Calculated properties

Compound  Symmetry  Functional  Result
MgPdAl  P-62m  DFT-r2SCAN  solar absorption efficiency of a flat surface 28 %; −ε′/ε″ (532 nm) 0.92; reflectivity at 532 nm 66 %; visible light transmission (VLT) at 10 nm film thickness 32 %
TiAl2  Cmcm  DFT-PBEsol  bulk elastic modulus 110 GPa
WRu2Ag  Fm-3m  PET-MAD-S 1.6 (machine-learned potential)  GH 91.89 GPa; VRH Young's modulus 250.1 GPa; C11 367.6 GPa; C12 265.0 GPa; C44 135.7 GPa; isotropic Poisson ratio (VRH) 0.361
spinel ZnGa2O4  Fd-3m  DFT-HSE06  calculated minimum direct band gap 4.61 eV
Rb3AgCl4  Pm-3m  DFT-PBEsol  GH 9.21 GPa; VRH Young's modulus 24.12 GPa; ω_max(Γ) of the simulation cell 167.3 cm⁻¹; isotropic Poisson ratio (VRH) 0.310; polycrystalline longitudinal elastic wave velocity vl 3.140 km s⁻¹; transverse acoustic velocity vT in polycrystalline form 1.647 km s⁻¹
B1 SrS  -  LAK  direction-averaged hole mass mh (harmonic mean) 0.605 mₑ
Ga2AlN3 (gallium aluminum nitride)  P63mc, no. 186  DFT-PBE  a-axis lattice constant 3.187 Å; c 15.53 Å
CdCrO3(SO4)  P-1, no. 2  DFT-r2SCAN  calculated density 3.28 g/cm^3; cohesive energy Ec 4.30 eV atom⁻¹
ordered Cs0.5Rb0.5TcI3  Fm-3m, no. 225  r2SCAN+rVV10  net magnetic moment μ 0.00 Bohr magnetons per atom
intermetallic ThNi2Pt3  P6/mmm, no. 191  DFT-r2SCAN  maximum local magnetic moment 0.36 μB; saturation magnetic polarisation Js 0.11 T; absolute DOS spin polarization at EF 21 %; energy gain of the FM state over the most stable alternative spin configuration 5 meV per magnetic atom
CsUO3Cl  P21/m  DFT-r2SCAN  calculated density 5.43 g/cm^3; ΔE vs. competing phases -28 meV per atom; cohesive energy Ec 5.60 eV atom⁻¹
Ti2VC3 (titanium vanadium carbide)  I4/mmm, no. 139  DFT-PBEsol  average volume per atom 9.5 A^3/atom